Simulation summary

Fe(SeO3)F (P21/c) was studied in r2SCAN+U and HSE06, where its optical permittivity ε_opt equals 3.76, its ε0 − ε∞ equals 6.73, its refractive index n equals 1.94, its birefringence equals 0.204, its R (below Eg) equals 0.102 and its electronic polarizability equals 8.87 Å³ per formula unit.
A random alloy of La0.375Y0.625VO4 (I41/amd) was studied in DFT-r2SCAN, where its formation enthalpy equals -3.28 eV atom⁻¹.
Within DFT (LDA), CdCl4Cu2 (I-42m) is found to have a calculated min. direct gap of 0.624 eV.
ScNi2 on GaN(10-10) was studied in r2SCAN with HSE06 band edges (remark: this method failed its lab check), where its n-type Schottky barrier equals 1.08 eV and its p-type Schottky barrier equals 2.07 eV.
Within r2SCAN+rVV10, As2BeGe(116) (I-42d) is found to have a surface energy of 1.15 J/m2.
Within DFT-HSE06, F6InLiSr (P312) is found to have a calculated minimum direct energy gap of 7.87 eV and a calculated Eg (with SOC) of 7.83 eV.
Within r2SCAN+rVV10, AsSbSe3 (Pnma) is found to have a hydrostatic pressure coefficient of the energy gap of -27.2 meV/GPa, a calculated band-gap deformation potential dE_g/d ln V of 0.82 eV, a calculated aV (lowest direct gap) of 1.18 eV and a bulk modulus of 30.1 GPa.
Ga4IrRh (P4/mmm) was studied in PET-OMAD-S (machine-learned potential), where its incompressibility equals 125 GPa.
CN3O2Y6 (C2/m) was studied in DFT-r2SCAN, where its DOS at EF equals 0.13 per eV per atom.
ordered Cs0.2K0.6Rb0.2F (Cm) was studied in PET-MAD-S 1.6+D3(BJ) (machine-learned potential), where its formation enthalpy equals -2.97 eV atom⁻¹.
NaBiAg2Cl6 (R3) (at 6 GPa) was studied in DFT-HSE06, where its calculated min. direct gap equals 4.357 eV and its direction-averaged hole mass mh (harmonic mean) equals 2.603 mₑ.
Within N12, a neutral Ag vacancy in TaCo4Ag (F-43m) (24-atom cell) is found to have a near-Fermi-level density of states (DOS, window half-width ≈ 0.4 eV) of 1.389 states/eV per atom, a spin polarization near the Fermi level of -44.89 %, a total spin magnetic moment of the cell of 12.75 μB and a maximum spin magnetic moment on a single atom of 0.939 μB.
InMoNb6 (Pm-3) was studied in DFT (LDA) (remark: doubtful), where its near-Fermi-level density of states (DOS, window half-width ≈ 0.2 eV) equals 0.766 states/eV per atom.
Within DFT-r2SCAN, ordered Mn2FeSn0.5Si0.5 (P-4m2) is found to have a net spin moment of 0.03 μB per atom.
GeLuPd (Imm2) was studied in DFT-r2SCAN, where its C11 equals 204 GPa, its C12 equals 60.8 GPa, its C13 equals 123 GPa, its C22 equals 173 GPa, its C23 equals 74.2 GPa and its C33 equals 204 GPa.
rhodium monosilicide (C2/m) was studied in DFT-r2SCAN, where its formation enthalpy equals -0.74 eV atom⁻¹. When RhSi (P213) is measured, the formation enthalpy is -122.17 kJ/mol.
BiMg2S (R-3m) was studied in DFT-r2SCAN, where its σ_abs/V for a small spherical nanoparticle in water at λ = 400–700 nm equals 26 μm²/μm³ and its σ_abs/V for a small spherical nanoparticle in water at λ = 700–1350 nm equals 8.6 μm²/μm³.
CuMg4O5 (C2/m) was studied in r2SCAN+U, where its shear modulus equals 110 GPa and its E equals 269 GPa.
Ni9Si2V (P4/mmm) was studied in DFT-r2SCAN, where its real part of the dielectric function at 633 nm equals -10 and its optical dielectric constant (imaginary part, 633 nm) equals 35.
Within M08-HX, Cd3Mg3S4Se2 (P3m1) ((0001) biaxial strain, ε = +3%) is found to have a calculated electronic band gap of 4.57 eV.
Within PET-MAD-S 1.6 (machine-learned potential), AlGa3Se6 (Cm) is found to have a formation enthalpy of -0.77 eV atom⁻¹.
ordered V2Ga0.5Al0.5 (P4/mmm) was studied in DFT-r2SCAN, where its Vzz(Ga) equals -6.11 ×10²¹ V/m², its η of the EFG at Ga equals 0.00, its magnitude of the Ga quadrupole coupling constant equals 25.3 MHz, its maximum gallium nuclear quadrupole resonance (NQR) frequency equals 12.6 MHz, its Vzz(Al) equals -1.86 ×10²¹ V/m² and its η of the EFG at Al equals 0.00.
Within DFT-r2SCAN, B3CaMo (P21/m) is found to have a DOS at EF of 0.24 per eV per atom.
Within DFT-HSE06, Sr4Ta2O9 (P63/m) is found to have a calculated minimum direct energy gap of 5.99 eV, a calculated Eg (with SOC) of 5.89 eV and a calculated smallest direct gap including spin–orbit coupling (SOC) of 5.97 eV. When Sr4Ta2O9 (cubic) is measured, the band gap is 4.81 eV (powder).
Within DFT-HSE06, DyLi3Sb2 (P-3m1) is found to have an intrinsic carrier conc. (T = 300 K) of 9.3e+17 per cm³, an intrinsic carrier conc. (T = 600 K) of 8.5e+18 per cm³ and an intrinsic carrier conc. (T = 900 K) of 2.4e+19 per cm³.
CuNaO8Pu2 (P-1) was studied in DFT-r2SCAN, where its volume equals 12.7 Å³ per atom.
Ba2CrNbSO5 (I4mm) was studied in LAK (remark: not the ground state; doubtful: it includes the strain energy of another functional's geometry), where its formation enthalpy equals -2.72 eV atom⁻¹.
CaIn2Sb2 (R-3m) was studied in r2SCAN+rVV10, where its magnitude of the In quadrupole coupling constant equals 167 MHz, its maximum indium nuclear quadrupole resonance (NQR) frequency equals 27.9 MHz, its Vzz(Sb) equals -8.78 ×10²¹ V/m², its η of the EFG at Sb equals 0.00, its magnitude of the Sb quadrupole coupling constant equals 115 MHz and its maximum antimony nuclear quadrupole resonance (NQR) frequency equals 34.6 MHz.
A self-trapped hole in trirutile lithium hexafluorogermanate was studied in DFT-r2SCAN, where its self-trapping energy equals 1.67 eV, its level position above the VBM equals 4.31 eV, its lattice distortion energy equals 2.64 eV and its barrier height for site-to-site hopping equals 0.84 eV.
Within r2SCAN+U, Cl4CuNa2 (C2/m) is found to have a formation energy relative to the convex hull of 15 meV per atom and a ρ of 2.51 g/cm3.
La4Pd3Sb8 (P-4m2) was studied in r2SCAN+rVV10, where its DOS at EF equals 0.63 per eV per atom.
Within r2SCAN with HSE06 band edges, In on the Ga site in ordered In0.25Ga0.75N (P3m1) (Wyckoff position 1b (1/3, 2/3, 0.74), in equilibrium with the host's decomposition products) is found to have a formation energy E_f of the defect with charge +1 for a Fermi level at the top of the valence band of 0.35 eV and a formation energy E_f of the defect with charge 0 for a Fermi level at the top of the valence band of 0.10 eV.